First-principles data

| compound | symmetry | method | conventional cell volume [Å³] | number of atoms in the cell |
|---|---|---|---|---|
| Pb3ZrHf2O9 | P-3m1 | GGA-PBE | 216.8 | 15 |